DFT results

| Formula | Space group | Theory | Result |
|---|---|---|---|
| scandium zinc germanide Sc$_3$Zn$_4$Ge$_4$ | C2/m | r²SCAN | unit cell volume 382.6 Å³; number of atoms in the cell 22 |
| cesium hexafluorogermanate | Fm$\bar{3}$m | LDA | unit cell volume (36 atoms) 637.6 Å³ |
| yttrium bismuth oxide Y$_2$BiO$_2$ | I4/mmm | r²SCAN | unit cell volume (Z = 2) 201.8 Å³ |
| rutile NbO2 | P42/mnm | PBE | unit cell volume 72.03 Å³; number of formula units Z 2 |
| intermetallic Y$_3$Mg$_4$Al$_2$ | C2/m | PBEsol | unit cell volume (Z = 2) 425.6 Å³; volume per atom 23.64 Å³ |
| CuAgNa2Te2 | P-6m2 | r²SCAN | unit cell volume 151.3 Å³; number of atoms in the cell 6; volume per atom 25.22 Å³ |
| vacancy-ordered double perovskite cesium hexachlorostannate(IV) | - | PET-OMat-S (machine-learned potential) | unit cell volume (36 atoms) 1245 Å³ |
| intermetallic Fe$_6$PtNi | Fm$\bar{3}$m | PBEsol | unit cell volume (Z = 4) 377.8 Å³ |
| Hg$_2$Se$_5$Sn$_4$Te | P3m1 | PET-OMAD-S (machine-learned potential) | unit cell volume 308.0 Å³; number of formula units Z 1; volume per atom 25.67 Å³ |
| intermetallic Pt$_6$Zn$_3$Al$_2$Ga | Cmmm | PBEsol | unit cell volume (24 atoms) 339.8 Å³; volume per atom 14.16 Å³ |
| chalcopyrite ZnGeAs2 | I-42d | PBE+D3(BJ) | unit cell volume 372.6 Å³; number of formula units Z 4 |
| Ni3Ga2Ge | P6/mmm | r²SCAN | unit cell volume (Z = 1) 83.22 Å³ |